compound & symmetry & functional & remark & result \\
\hline
SiC & Cm & GFN1-xTB (tight binding) & - & unit cell volume (12 atoms) 134.6 Å³ \\
C4H12NBr & P4/nmm & r²SCAN+rVV10 & - & unit cell volume 306.7 Å³; number of formula units Z 2 \\
AsPSeTe2 & R3m & PET-OMAD-S+D3(BJ) (machine-learned potential) & - & unit cell volume (hexagonal axes) 344.7 Å³; number of atoms in the cell 15 \\
LiNp4O12 & P-1 & r²SCAN & - & volume of the unit cell (Z = 1) 262.1 Å³ \\
NaMgBi & F-43m & rSCAN & - & conventional cell volume 358.3 Å³; number of formula units Z 4 \\
LiAlS2 & I-42d & HSE06 & - & unit-cell volume 315.7 Å³; number of atoms in the cell 16; volume per atom 19.73 Å³ \\
Tl3GaO4Cl4 & Fmm2 & SCAN+rVV10 & - & conventional cell volume 942.2 Å³; number of atoms in the cell 48 \\
ScGe2NbO8 & I-4m2 & PBEsol & - & cell volume V 268.3 Å³; number of formula units Z 2 \\
Ba2Y2Pd3Pt & Pmm2 & r²SCAN & - & unit-cell volume (8 atoms) 214.6 Å³ \\
AlB6N6P & Fmm2 & PBE+D3(BJ) & - & unit cell volume 594.8 Å³; number of atoms in the cell 56 \\
Ti2O3 & Ia-3 & MACE-MPA-0 (machine-learned potential) & - & unit cell volume (Z = 16) 855.8 Å³ \\
Mn5Nb(PO4)6 & P1 & r²SCAN+U & - & volume of the unit cell (Z = 1) 451.8 Å³ \\
half-Heusler YPtSb & - & r²SCAN & - & cell volume V 285.5 Å³; number of atoms in the cell 12; volume per atom 23.79 Å³ \\
ScZrAu4 & P4/mmm & r²SCAN & - & unit-cell volume (Z = 1) 111.1 Å³ \\
Rb3RhH6 & Fm-3m & MS0 & - & conventional cell volume 665.9 Å³; number of atoms in the cell 40 \\
WNbC2 & P-6m2 & r²SCAN & - & volume of the conventional unit cell (Z = 1) 43.84 Å³; volume per atom 10.96 Å³ \\
Ge2BiSb3Se8 & C222 & PBE & - & conventional cell volume 768.7 Å³; number of formula units Z 2 \\
Mg3Ti2O7 & Cmc21 & r²SCAN & - & unit cell volume (48 atoms) 483.0 Å³ \\
InAl4As4Sb & Cm & r²SCAN & - & conventional cell volume (20 atoms) 504.3 Å³ \\
Mg2CdCaS4 & Cm & SevenNet-0 (machine-learned potential) & - & unit cell volume (Z = 2) 411.4 Å³ \\
LaSb2 & Cmcm & CHGNet 0.3.0 (machine-learned potential) & doubtful: it relaxed to a cell whose proportions differ from the given one's by over 8% & unit cell volume (Z = 4) 363.0 Å³ \\
Ba2TiSnO6 & P4/mmm & rigid-ion Morse (force field) & - & cell volume V 134.4 Å³; number of atoms in the cell 10 \\
MoPt3 & Pmmn & MEAM (force field) & - & cell volume V (Z = 2) 119.1 Å³ \\
AgCu7 & P-6m2 & r²SCAN & - & volume of the unit cell 108.0 Å³; number of atoms in the cell 8; volume per atom 13.50 Å³ \\